DFT results

Within DD-RSH-CAM, a Br-site vacancy in C$_{14}$H$_{14}$BrNO$_5$ (P2$_1$) is found to have an acceptor ionization energy (-/0) of 4.91 eV and a (-/0) thermodynamic transition level below the conduction band edge of 0.05 eV. Within DD-RSH-CAM, a N-site vacancy in CaSiN$_2$ (calcium silicon nitride) (Pbca) (8c (0.2, 0.57, 0.41)) (remark: further charges may be stable) is found to have a (+/3+) thermodynamic transition level above the valence band edge of 1.83 eV, a (+/3+) thermodynamic transition level below the conduction band edge of 3.63 eV, a (0/+) thermodynamic transition level above the valence band edge of 4.03 eV, a donor ionization energy (0/+) of 1.42 eV, an acceptor ionization energy (-/0) of 4.04 eV and a (-/0) thermodynamic transition level below the conduction band edge of 1.42 eV. Vanadium substituting for La in rhombohedral lanthanum oxyfluoride was studied in r2SCAN with HSE06 band edges, where its acceptor ionization energy (-/0) equals 4.32 eV, its (-/0) thermodynamic transition level below the conduction band edge equals 1.53 eV, its (2-/-) thermodynamic transition level above the valence band edge equals 4.82 eV, its (2-/-) thermodynamic transition level below the conduction band edge equals 1.03 eV, its (3-/2-) thermodynamic transition level above the valence band edge equals 5.40 eV and its (3-/2-) thermodynamic transition level below the conduction band edge equals 0.46 eV. Mo substituting for Ti in Pb$_2$ZrTiO$_6$ (PZT 50/50) (R3m) was studied in DD-RSH-CAM, where its (2-/-) thermodynamic transition level above the valence band edge equals 2.79 eV and its (2-/-) thermodynamic transition level below the conduction band edge equals 1.57 eV. Within HSE06, Cr substituting for Sc in Sc$_4$In$_2$O$_9$ (P$\bar{3}$c1) is found to have a (2+/3+) thermodynamic transition level above the valence band edge of 0.41 eV, a (2+/3+) thermodynamic transition level below the conduction band edge of 5.01 eV, a (+/2+) thermodynamic transition level above the valence band edge of 0.82 eV, a (+/2+) thermodynamic transition level below the conduction band edge of 4.61 eV, a (0/+) thermodynamic transition level above the valence band edge of 1.47 eV and a donor ionization energy (0/+) of 3.96 eV. S substituting for N in alpha-silicon nitride (P31c) (6c (0.0, 0.69, 0.04)) was studied in HSE06, where its (-/+) thermodynamic transition level above the valence band edge equals 4.42 eV, its (-/+) thermodynamic transition level below the conduction band edge equals 1.71 eV, its (2-/-) thermodynamic transition level above the valence band edge equals 4.87 eV, its (3-/2-) thermodynamic transition level above the valence band edge equals 5.10 eV and its (3-/2-) thermodynamic transition level below the conduction band edge equals 1.03 eV. Si substituting for B in cristobalite-type boron phosphate was studied in HSE06, where its (-/+) thermodynamic transition level above the valence band edge equals 6.62 eV, its (-/+) thermodynamic transition level below the conduction band edge equals 2.89 eV, its (2-/-) thermodynamic transition level above the valence band edge equals 8.36 eV, its (2-/-) thermodynamic transition level below the conduction band edge equals 1.16 eV, its (3-/2-) thermodynamic transition level above the valence band edge equals 9.05 eV and its (3-/2-) thermodynamic transition level below the conduction band edge equals 0.46 eV. Ta substituting for Zr adjacent to H in an interstitial position in monoclinic zirconium oxide (P2$_1$/c) was studied in PBE0, where its (0/2+) thermodynamic transition level above the valence band edge equals 4.10 eV and its acceptor ionization energy (-/0) equals 5.29 eV. Within HSE06, a N-site vacancy in Ca$_4$MgSi$_2$N$_6$ (Fddd) (site (0.12, 0.49, 0.12), multiplicity 16, Wyckoff letter f) is found to have an acceptor ionization energy (-/0) of 3.36 eV and a (-/0) thermodynamic transition level below the conduction band edge of 0.29 eV. Al substituting for Hf in Hf$_7$ZrO$_{16}$ (P$\bar{1}$) (site multiplicity 2, Wyckoff letter i, coordinates 0.33, 0.09, 0.97) was studied in HSE06, where its acceptor ionization energy (-/0) equals 0.81 eV and its (-/0) thermodynamic transition level below the conduction band edge equals 4.77 eV. Ni on Cd's site in CdSiSb2 (I-42d) was studied in r2SCAN+rVV10 with HSE06 band edges, where its acceptor ionization energy (-/0) equals 0.29 eV, its (-/0) thermodynamic transition level below the conduction band edge equals 0.65 eV, its (2-/-) thermodynamic transition level above the valence band edge equals 0.72 eV and its (2-/-) thermodynamic transition level below the conduction band edge equals 0.22 eV. Within r2SCAN+rVV10 with HSE06 band edges, F substituting for S in anorpiment (diarsenic trisulfide) (site multiplicity 2, Wyckoff letter i, coordinates 0.31, 0.78, 0.62) is found to have a (0/+) thermodynamic transition level above the valence band edge of 0.93 eV, a donor ionization energy (0/+) of 1.70 eV, an acceptor ionization energy (-/0) of 1.22 eV and a (-/0) thermodynamic transition level below the conduction band edge of 1.41 eV. C on O's site in RbYO2 (R-3m) was studied in r2SCAN with HSE06 band edges (remark: further charges may be stable), where its (0/4+) thermodynamic transition level above the valence band edge equals 2.21 eV, its (0/4+) thermodynamic transition level below the conduction band edge equals 2.95 eV, its acceptor ionization energy (-/0) equals 3.47 eV, its (-/0) thermodynamic transition level below the conduction band edge equals 1.69 eV, its (2-/-) thermodynamic transition level above the valence band edge equals 4.21 eV and its (2-/-) thermodynamic transition level below the conduction band edge equals 0.96 eV. Within r2SCAN with HSE06 band edges, interstitial Ti in Si2(CN2)N2 (Aea2) is found to have a (2+/3+) thermodynamic transition level above the valence band edge of 0.61 eV, a (2+/3+) thermodynamic transition level below the conduction band edge of 5.16 eV, a (+/2+) thermodynamic transition level above the valence band edge of 2.03 eV, a (+/2+) thermodynamic transition level below the conduction band edge of 3.74 eV, a (0/+) thermodynamic transition level above the valence band edge of 2.68 eV and a donor ionization energy (0/+) of 3.09 eV. Interstitial C in amorphous Ta2O5 (mean over sites) was studied in r2SCAN (remark: the same calculation in HSE06 failed its lab check; a learned potential made the glass), where its (4-/2+) thermodynamic transition level above the valence band edge equals 3.03 eV. Pb substituting for Hf in a-Hf$_{18.18}$Si$_{18.18}$O$_{45.45}$N$_{18.18}$ (arithmetic mean over sites) was studied in HSE06 (remark: this method failed its lab check in oxides; a learned potential made the glass; the carrier often lies away from the defect), where its (0/+) thermodynamic transition level above the valence band edge equals 0.78 eV, its donor ionization energy (0/+) equals 3.61 eV, its (-/+) thermodynamic transition level above the valence band edge equals 1.25 eV, its (-/+) thermodynamic transition level below the conduction band edge equals 3.14 eV, its (2-/+) thermodynamic transition level above the valence band edge equals 1.27 eV and its (2-/+) thermodynamic transition level below the conduction band edge equals 3.11 eV. Be on Si's site next to Ga on Si's site in 4H-SiC (P63mc) was studied in r2SCAN (remark: Be_Si–Ga_Si(+1) may not be converged; at or just beyond a band edge in HSE06), where its (0/+) thermodynamic transition level above the valence band edge equals -0.04 eV. Within r2SCAN with HSE06 band edges, Al substituting for Hf in MgHfN$_2$ (I4$_1$/amd) is found to have an acceptor ionization energy (-/0) of 0.01 eV and a (-/0) thermodynamic transition level below the conduction band edge of 1.78 eV. Within PBE0, Mg substituting for Hf adjacent to Ta substituting for Hf in ferroelectric orthorhombic hafnium dioxide (remark: some electrons of Mg_Hf–Ta_Hf(-5) may be the host's own; Mg_Hf–Ta_Hf(-5) may not be converged; some electrons of Mg_Hf–Ta_Hf(-6) may be the host's own; Mg_Hf–Ta_Hf(-6) may not be converged) is found to have a (6-/5-) thermodynamic transition level above the valence band edge of 6.32 eV. Within r2SCAN with HSE06 band edges, H in an interstitial position in thortveitite-type scandium pyrogermanate (remark: The perfect crystal gains by a distortion that a defect or a carrier set off in another calculation, so it is probably unstable at 0 K, and these numbers are for the undistorted form) is found to have a (-/+) thermodynamic transition level above the valence band edge of 4.26 eV and a (-/+) thermodynamic transition level below the conduction band edge of 2.08 eV. Interstitial H in CoAs2 (P21/c) was studied in HSE06, where its (0/+) thermodynamic transition level above the valence band edge equals 0.28 eV and its donor ionization energy (0/+) equals 0.00 eV. Within r2SCAN with HSE06 band edges, N substituting for S in Ag$_3$Cu$_3$P$_2$S$_8$ (P1) (1a site at (0.4, 0.5, 0.78)) is found to have an acceptor ionization energy (-/0) of 0.13 eV and a (-/0) thermodynamic transition level below the conduction band edge of 2.20 eV. Sb substituting for Se in Na$_3$SiSe$_4$ (P2$_1$/c) (on the 4e position, fractional coordinates 0.48, 0.15, 0.22) was studied in r2SCAN+rVV10 with HSE06 band edges, where its (0/+) thermodynamic transition level above the valence band edge equals 0.85 eV, its donor ionization energy (0/+) equals 1.88 eV, its acceptor ionization energy (-/0) equals 1.65 eV and its (-/0) thermodynamic transition level below the conduction band edge equals 1.08 eV. Within r2SCAN with HSE06 band edges, an O-site vacancy in RbSmO$_2$ (R$\bar{3}$m) (remark: further charges may be stable; 4f levels left out) is found to have a (+/2+) thermodynamic transition level above the valence band edge of 2.69 eV, a (+/2+) thermodynamic transition level below the conduction band edge of 2.24 eV, a (0/+) thermodynamic transition level above the valence band edge of 4.22 eV and a donor ionization energy (0/+) of 0.71 eV.